{"compound": "BiSbTl2", "space_group": "No. 115", "method": "DFT-PBEsol", "unit cell volume (4 atoms) [Å³]": 154.0}
{"compound": "Cd2PbS3", "space_group": "I-4m2", "method": "DFT-PBEsol", "volume of the conventional unit cell [Å³]": 333.8, "number of atoms in the cell": 12}
{"compound": "Be4CdS5", "space_group": "No. 160", "method": "PET-OMAD-S (machine-learned potential)", "volume of the unit cell (hexagonal axes, 30 atoms) [Å³]": 480.3, "volume per atom [Å³]": 16.01}
{"compound": "EuGeLi2S4", "space_group": "No. 121", "method": "LAK", "unit-cell volume (Z = 2) [Å³]": 339.4}
{"compound": "Ga7InSb8", "space_group": "No. 160", "method": "DFT-r2SCAN", "unit-cell volume (hexagonal axes) [Å³]": 1421, "number of formula units Z": 3}
{"compound": "GaBr3", "space_group": "P21/c", "method": "LAK", "unit cell volume [Å³]": 525.8, "number of atoms in the cell": 16, "volume per atom [Å³]": 32.86}
{"compound": "CoMo3", "space_group": "No. 71", "method": "EAM (force field)", "remark": "not the ground state", "volume of the unit cell (8 atoms) [Å³]": 119.7}
{"compound": "LaNi2Sn2", "space_group": "No. 11", "method": "DFT-PBE", "unit cell volume (Z = 2) [Å³]": 207.1, "volume per atom [Å³]": 20.71}
{"compound": "GeRh2Sb", "space_group": "No. 14", "method": "DFT-r2SCAN", "cell volume V (16 atoms) [Å³]": 269.8, "volume per atom [Å³]": 16.86}
{"compound": "UAl3", "space_group": "Pm-3m", "method": "PET-OMat-S (machine-learned potential)", "remark": "not the ground state", "conventional cell volume (Z = 1) [Å³]": 77.44}
{"compound": "cubic double perovskite barium magnesium tungstate", "method": "DFT-r2SCAN", "cell volume (40 atoms) [Å³]": 537.4}
{"compound": "Cd2MnO6Pb", "space_group": "No. 14", "method": "r2SCAN+U", "cell volume [Å³]": 235.4, "number of atoms in the cell": 20, "volume per atom [Å³]": 11.77}
{"compound": "AlGe4Ni3Y2", "space_group": "No. 115", "method": "DFT-r2SCAN", "volume of the unit cell [Å³]": 163.2, "number of formula units Z": 1}
{"compound": "CsUVCl6", "space_group": "P312", "method": "r2SCAN+U+rVV10", "cell volume [Å³]": 308.4, "number of atoms in the cell": 9}
{"compound": "TaV4C5", "space_group": "I4/m", "method": "DFT-r2SCAN", "cell volume V (20 atoms) [Å³]": 188.6}
{"compound": "CoInMn2", "space_group": "No. 44", "method": "DFT-r2SCAN", "conventional cell volume (8 atoms) [Å³]": 121.0}
{"compound": "MnPtS2", "space_group": "R-3m", "method": "DFT-PBEsol", "unit cell volume (hexagonal axes, 12 atoms) [Å³]": 178.7, "volume per atom [Å³]": 14.89}
{"compound": "Ag2BaGeSi", "space_group": "No. 107", "method": "DFT (LDA)", "volume of the conventional unit cell [Å³]": 208.4, "number of formula units Z": 2}
{"compound": "CTh2", "space_group": "No. 166", "method": "DFT-r2SCAN", "unit cell volume (hexagonal axes, Z = 3) [Å³]": 224.4, "volume per atom [Å³]": 24.93}
{"compound": "AgF6FeLi", "space_group": "No. 5", "method": "r2SCAN+U", "volume of the conventional unit cell (18 atoms) [Å³]": 232.9, "volume per atom [Å³]": 12.94}
{"compound": "S3Sr2Y", "space_group": "No. 164", "method": "DFT-r2SCAN", "unit-cell volume [Å³]": 149.5, "number of formula units Z": 1}
{"compound": "HfO6Sr2Zr", "space_group": "No. 87", "method": "DFT-r2SCAN", "conventional cell volume [Å³]": 276.0, "number of formula units Z": 2, "volume per atom [Å³]": 13.80}
{"compound": "MoNb2Ru", "space_group": "No. 123", "method": "DFT-PBE", "unit cell volume [Å³]": 65.88, "number of atoms in the cell": 4, "volume per atom [Å³]": 16.47}
{"compound": "chalcopyrite CuInSe2", "space_group": "I-42d", "method": "MACE-MPA-0 (machine-learned potential)", "unit cell volume [Å³]": 406.8, "number of formula units Z": 4}